Calculated properties

DFT-r2SCAN predicts that W5Nb3 (space group Im-3m, no. 229) has a bulk modulus of 266 GPa. DFT-r2SCAN gives ZrCuSr2S5 (space group Cmc2_1, no. 36) a bulk modulus of 54 GPa. DFT-r2SCAN predicts that GaCo2V2Sb (space group I-42d, no. 122) has a bulk modulus of 172 GPa. PET-MAD-S 1.6 (machine-learned potential) predicts that L12 AgCu3 (space group Pm-3m) has a bulk modulus of 122 GPa. r²SCAN+rVV10 predicts that silver zinc iodide (Ag2ZnI4) (space group Fd-3m, no. 227) has a bulk modulus of 38 GPa. DFT-PBEsol gives Na5KO2S (space group Cm, no. 8) a bulk modulus of 26 GPa. PET-OMat-S (machine-learned potential) gives WNb5Si4 (space group P4/mmm, no. 123) a bulk modulus of 175 GPa. MACE-MPA-0 (machine-learned potential) predicts that BaSiTe3 (space group P-1, no. 2) has a bulk modulus of 16 GPa. BEEF-vdW predicts that PtTa (space group Cmcm, no. 63) has a bulk modulus of 227 GPa. r²SCAN+rVV10 gives Ba5O4 (space group I4/m, no. 87) a bulk modulus of 52 GPa. PET-OMat-S (machine-learned potential) predicts that SnCu2Sr2Se5 (space group C2/m, no. 12) has a bulk modulus of 48 GPa. DFT-r2SCAN predicts that GaV5B2 (space group I4/mcm, no. 140) has a bulk modulus of 216 GPa. DFT-r2SCAN predicts that Ga2AuCuZr2 (space group P3m1, no. 156) has a bulk modulus of 134 GPa. DFT-r2SCAN gives ErNaP2S6 (space group P-1, no. 2) a bulk modulus of 30 GPa. DFT-r2SCAN predicts that FeMn3 (space group Pm-3n, no. 223) has a bulk modulus of 77 GPa. r²SCAN+rVV10 predicts that Ag9Si2O11N (space group P1, no. 1) has a bulk modulus of 83 GPa. DFT-r2SCAN gives Ga3PdY (space group I-4m2, no. 119) a bulk modulus of 103 GPa. r²SCAN+rVV10 gives germanium(II) bromide (GeBr2) (space group P-3m1, no. 164) a bulk modulus of 19 GPa. PET-MAD-S 1.6 (machine-learned potential) gives Ra2YMoO6 (space group Fm-3m) a bulk modulus of 118 GPa. DFT-r2SCAN predicts that CuMg3Ba (space group Pm-3m, no. 221) has a bulk modulus of 33 GPa. DFT-r2SCAN predicts that Al5Zn2Ag4 (space group C2/m, no. 12) has a bulk modulus of 94 GPa. PET-OMat-S (machine-learned potential) predicts that CoNi2Al3 (space group P-3m1) has a bulk modulus of 160 GPa. r²SCAN+rVV10 predicts that Mn2AgTe4 (space group Fd-3m, no. 227) has a bulk modulus of 53 GPa. DFT (LDA) gives PbBeN2 (space group I-42d, no. 122) a bulk modulus of 153 GPa.